[r2SCAN] Ti3CuO (space group #63): K0 = 172 GPa
[r2SCAN+rVV10] 2H-WS2 (space group P63/mmc): K0 = 60 GPa [observed: bulk modulus = 61 GPa]
[PET-OMat-S (machine-learned potential)] WRh3 (space group Pm-3m): K0 = 276 GPa
[r2SCAN] BaPt2In (space group R-3m): K0 = 64 GPa